DFT results

Calculations on NbMoWReSe8 [Pmm2] with r²SCAN+D3(BJ) yield a density of states within about 0.4 eV of the Fermi energy of 0.400 states/eV per atom.
Calculations on TiPtSi2 [Cmcm, #63] with DFT-r2SCAN yield a density of states within about 0.4 eV of the Fermi energy of 0.312 states/eV per atom.
Calculations on SrBi3Fe3TiO12 [R3, #146] with DFT-PBEsol yield a density of states within about 0.4 eV of the Fermi energy of 0.330 states/eV per atom, a spin polarization near the Fermi level of -91.47 % and a largest atomic spin magnetic moment of 3.607 μ_B.
Calculations on a neutral Rh_Pt center in Fe4RhPt [F-43m, #216] (24-atom cell) with DFT-HSE06 yield a density of states within about 0.4 eV of the Fermi energy of 0.459 states/eV per atom, a spin polarization near the Fermi level of -56.19 %, a total magnetic moment per cell of 51.8 μ_B and a largest atomic spin magnetic moment of 3.156 μ_B.
Calculations on HfNb3O8 [R-3m] (+2% biaxial strain in the (0001) plane, other dimensions held) with DFT-r2SCAN yield a density of states within about 0.4 eV of the Fermi energy of 0.792 states/eV per atom.
Calculations on an O_N center (site 4 of 5) in In3Ga3N5As [Cm, #8] (1 in 15) with DFT-PBEsol yield a density of states within about 0.4 eV of the Fermi energy of 0.065 states/eV per atom.
Calculations on Pd2Al [Pnma] with DFT-PBEsol yield a density of states within about 0.4 eV of the Fermi energy of 0.356 states/eV per atom.
With DFT-r2SCAN, we obtain for a neutral Ge_i center in GeSi3C3Sn [P3m1, #156] (48-atom cell) (remark: doubtful: the cells may differ in a second way, such as a distortion that only some of them made, so their differences needn't come from the stated change) a density of states within about 0.4 eV of the Fermi energy of 0.103 states/eV per atom.